* MgMn2(BO3)2 (space group R3, no. 146): r²SCAN+U V_zz at the Mg nucleus 0.24 ×10²¹ V/m², EFG asymmetry parameter η at the Mg site 0.00, size of the Mg NMR quadrupolar coupling C_Q 1.14 MHz, highest pure quadrupole resonance frequency of magnesium 0.341 MHz
* Mg7Ga (space group P-6m2, no. 187): r²SCAN V_zz at the Ga nucleus 0.21 ×10²¹ V/m², EFG asymmetry parameter η at the Ga site 0.00, size of the Ga NMR quadrupolar coupling C_Q 0.885 MHz, highest pure quadrupole resonance frequency of gallium 0.442 MHz
* LaGa2Sn (space group P4/mmm): r²SCAN V_zz at the La nucleus -3.50 ×10²¹ V/m², EFG asymmetry parameter η at the La site 0.00, size of the La NMR quadrupolar coupling C_Q 17.4 MHz, highest pure quadrupole resonance frequency of lanthanum 3.73 MHz, V_zz at the Ga nucleus 6.23 ×10²¹ V/m², EFG asymmetry parameter η at the Ga site 0.27
* Sc5Rh4Ag (space group P4/mmm): r²SCAN V_zz at the Ag nucleus 2.21 ×10²¹ V/m², EFG asymmetry parameter η at the Ag site 0.00
* CsBiCuBr6 (space group P1, no. 1): r²SCAN+U+rVV10 V_zz at the Cs nucleus 1.92 ×10²¹ V/m², EFG asymmetry parameter η at the Cs site 0.65, size of the Cs NMR quadrupolar coupling C_Q 0.159 MHz, highest pure quadrupole resonance frequency of cesium 0.033 MHz, V_zz at the Bi nucleus -12.8 ×10²¹ V/m², EFG asymmetry parameter η at the Bi site 0.93
* CaIrIn (space group P-62m): r²SCAN V_zz at the Ca nucleus -1.18 ×10²¹ V/m², EFG asymmetry parameter η at the Ca site 0.65, size of the Ca NMR quadrupolar coupling C_Q 1.17 MHz, highest pure quadrupole resonance frequency of calcium 0.239 MHz, V_zz at the In nucleus -2.47 ×10²¹ V/m², EFG asymmetry parameter η at the In site 0.31
* Bi2OS2 (space group Ibam, no. 72): r²SCAN+rVV10 V_zz at the Bi nucleus -28.0 ×10²¹ V/m², EFG asymmetry parameter η at the Bi site 0.11, size of the Bi NMR quadrupolar coupling C_Q 285 MHz, highest pure quadrupole resonance frequency of bismuth 47.5 MHz, V_zz at the O nucleus 1.60 ×10²¹ V/m², EFG asymmetry parameter η at the O site 0.96
* RhIrPt14 (space group Amm2): r²SCAN V_zz at the Rh nucleus -1.38 ×10²¹ V/m²
* CsNaSr2Cl6 (space group R3, no. 146): r²SCAN+rVV10 V_zz at the Cs nucleus 7.35 ×10²¹ V/m², EFG asymmetry parameter η at the Cs site 0.00, size of the Cs NMR quadrupolar coupling C_Q 0.610 MHz, highest pure quadrupole resonance frequency of cesium 0.131 MHz, V_zz at the Na nucleus 0.055 ×10²¹ V/m², EFG asymmetry parameter η at the Na site 0.00
* BaAu5Ga2 (space group Pnma, no. 62): r²SCAN V_zz at the Ba nucleus -3.37 ×10²¹ V/m², EFG asymmetry parameter η at the Ba site 0.92, size of the Ba NMR quadrupolar coupling C_Q 19.2 MHz, highest pure quadrupole resonance frequency of barium 10.9 MHz
* SrSnVO5 (space group C2/c, no. 15): r²SCAN+U V_zz at the V nucleus -4.74 ×10²¹ V/m², EFG asymmetry parameter η at the V site 0.85, size of the V NMR quadrupolar coupling C_Q 5.97 MHz, highest pure quadrupole resonance frequency of vanadium 1.18 MHz
* K2NaFeF6 (space group Fm-3m, no. 225): r²SCAN+U V_zz at the K nucleus 0.00 ×10²¹ V/m², V_zz at the Na nucleus 0.00 ×10²¹ V/m², V_zz at the Fe nucleus 0.00 ×10²¹ V/m², V_zz at the F nucleus 5.57 ×10²¹ V/m², EFG asymmetry parameter η at the F site 0.00
* C13H9ClOS (space group P2_1, no. 4): r²SCAN+rVV10 V_zz at the O nucleus -16.8 ×10²¹ V/m², EFG asymmetry parameter η at the O site 0.05, size of the O NMR quadrupolar coupling C_Q 10.4 MHz, highest pure quadrupole resonance frequency of oxygen 3.12 MHz, V_zz at the S nucleus 15.5 ×10²¹ V/m², EFG asymmetry parameter η at the S site 0.31
* Fe4Pt15Cu (space group P4/mmm): r²SCAN V_zz at the Cu nucleus 1.05 ×10²¹ V/m², EFG asymmetry parameter η at the Cu site 0.00, size of the Cu NMR quadrupolar coupling C_Q 5.60 MHz, highest pure quadrupole resonance frequency of copper 2.80 MHz
* C11H18Cl3N2NbO2 (space group P-1): r²SCAN+rVV10 V_zz at the Nb nucleus -14.9 ×10²¹ V/m², EFG asymmetry parameter η at the Nb site 0.31, size of the Nb NMR quadrupolar coupling C_Q 115 MHz, highest pure quadrupole resonance frequency of niobium 19.0 MHz
* SrCa2Zn3 (space group P4/mmm, no. 123): r²SCAN V_zz at the Sr nucleus -2.17 ×10²¹ V/m², EFG asymmetry parameter η at the Sr site 0.00, size of the Sr NMR quadrupolar coupling C_Q 16.0 MHz, highest pure quadrupole resonance frequency of strontium 2.66 MHz, V_zz at the Ca nucleus 0.60 ×10²¹ V/m², EFG asymmetry parameter η at the Ca site 0.00
* V9Ga2Sn (space group Pmmm, no. 47): r²SCAN V_zz at the Sn nucleus 1.20 ×10²¹ V/m², EFG asymmetry parameter η at the Sn site 0.68
* VO(OH)2 (space group C2/c, no. 15): r²SCAN+U+rVV10 V_zz at the V nucleus 5.02 ×10²¹ V/m², EFG asymmetry parameter η at the V site 0.46, size of the V NMR quadrupolar coupling C_Q 6.31 MHz, highest pure quadrupole resonance frequency of vanadium 1.32 MHz, V_zz at the H nucleus 2.78 ×10²¹ V/m², EFG asymmetry parameter η at the H site 0.03
* Na2NpTi2S6 (space group C2/m, no. 12): r²SCAN V_zz at the Na nucleus -0.40 ×10²¹ V/m², EFG asymmetry parameter η at the Na site 0.46, size of the Na NMR quadrupolar coupling C_Q 1.00 MHz, highest pure quadrupole resonance frequency of sodium 0.520 MHz, V_zz at the Ti nucleus -3.52 ×10²¹ V/m², EFG asymmetry parameter η at the Ti site 0.05
* CaY2S3 (space group P-3m1, no. 164): r²SCAN V_zz at the Ca nucleus -0.14 ×10²¹ V/m², EFG asymmetry parameter η at the Ca site 0.00, size of the Ca NMR quadrupolar coupling C_Q 0.136 MHz, highest pure quadrupole resonance frequency of calcium 0.029 MHz, V_zz at the Y nucleus 0.11 ×10²¹ V/m², EFG asymmetry parameter η at the Y site 0.00
* SrBiCuOSe2 (space group P21/m): r²SCAN V_zz at the Sr nucleus 4.31 ×10²¹ V/m², EFG asymmetry parameter η at the Sr site 0.94, size of the Sr NMR quadrupolar coupling C_Q 31.8 MHz, highest pure quadrupole resonance frequency of strontium 4.90 MHz, V_zz at the Bi nucleus -40.2 ×10²¹ V/m², EFG asymmetry parameter η at the Bi site 0.28
* Hf6CoAl2 (space group P-62m, no. 189): r²SCAN V_zz at the Co nucleus 10.0 ×10²¹ V/m², EFG asymmetry parameter η at the Co site 0.00, size of the Co NMR quadrupolar coupling C_Q 102 MHz, highest pure quadrupole resonance frequency of cobalt 21.8 MHz, V_zz at the Al nucleus 2.98 ×10²¹ V/m², EFG asymmetry parameter η at the Al site 0.00
* Ca2RuO4 (space group Cmce): r²SCAN V_zz at the Ca nucleus -4.64 ×10²¹ V/m², EFG asymmetry parameter η at the Ca site 0.65, size of the Ca NMR quadrupolar coupling C_Q 4.58 MHz, highest pure quadrupole resonance frequency of calcium 0.936 MHz
* Ba2SrBi6Ta6O27 (space group Immm, no. 71): r²SCAN V_zz at the Ba nucleus 4.45 ×10²¹ V/m², EFG asymmetry parameter η at the Ba site 0.53, size of the Ba NMR quadrupolar coupling C_Q 25.4 MHz, highest pure quadrupole resonance frequency of barium 13.3 MHz, V_zz at the Sr nucleus -2.04 ×10²¹ V/m², EFG asymmetry parameter η at the Sr site 0.62
* Ba6Pt2Zn (space group P-31m): r²SCAN V_zz at the Ba nucleus 6.51 ×10²¹ V/m², EFG asymmetry parameter η at the Ba site 0.72, size of the Ba NMR quadrupolar coupling C_Q 37.1 MHz, highest pure quadrupole resonance frequency of barium 20.1 MHz
* CsYInSe3 (space group P21/m): r²SCAN+rVV10 V_zz at the Cs nucleus -6.50 ×10²¹ V/m², EFG asymmetry parameter η at the Cs site 0.74, size of the Cs NMR quadrupolar coupling C_Q 0.539 MHz, highest pure quadrupole resonance frequency of cesium 0.109 MHz, V_zz at the Y nucleus 1.87 ×10²¹ V/m², EFG asymmetry parameter η at the Y site 0.03
* Tc3Se4I (space group P2_1/c, no. 14): r²SCAN+rVV10 V_zz at the I nucleus -51.5 ×10²¹ V/m², EFG asymmetry parameter η at the I site 0.94, size of the I NMR quadrupolar coupling C_Q 856 MHz, highest pure quadrupole resonance frequency of iodine 229 MHz
* Ag3Mo2O8 (space group Cmce, no. 64): r²SCAN V_zz at the Mo nucleus -2.60 ×10²¹ V/m², EFG asymmetry parameter η at the Mo site 0.03, size of the Mo NMR quadrupolar coupling C_Q 1.39 MHz, highest pure quadrupole resonance frequency of molybdenum 0.416 MHz
* Y2MgRh5B2 (space group P4/mbm, no. 127): r²SCAN V_zz at the Y nucleus 10.3 ×10²¹ V/m², EFG asymmetry parameter η at the Y site 0.29, V_zz at the Mg nucleus 0.34 ×10²¹ V/m², EFG asymmetry parameter η at the Mg site 0.00, size of the Mg NMR quadrupolar coupling C_Q 1.64 MHz, highest pure quadrupole resonance frequency of magnesium 0.492 MHz
* C5H6Cl3GeN (space group P2_1/c, no. 14): r²SCAN+rVV10 V_zz at the N nucleus 1.59 ×10²¹ V/m², EFG asymmetry parameter η at the N site 0.88, size of the N NMR quadrupolar coupling C_Q 0.783 MHz, highest pure quadrupole resonance frequency of nitrogen 0.760 MHz, V_zz at the Ge nucleus -10.6 ×10²¹ V/m², EFG asymmetry parameter η at the Ge site 0.08
* Ra2SrReO6 (space group R-3): r²SCAN V_zz at the Re nucleus -20.9 ×10²¹ V/m², EFG asymmetry parameter η at the Re site 0.00, size of the Re NMR quadrupolar coupling C_Q 981 MHz, highest pure quadrupole resonance frequency of rhenium 294 MHz, V_zz at the O nucleus -1.45 ×10²¹ V/m², EFG asymmetry parameter η at the O site 0.79
* Ti4Ta2C3S3 (space group C2/c, no. 15): r²SCAN V_zz at the Ta nucleus 6.64 ×10²¹ V/m², EFG asymmetry parameter η at the Ta site 0.09, size of the Ta NMR quadrupolar coupling C_Q 509 MHz, highest pure quadrupole resonance frequency of tantalum 109 MHz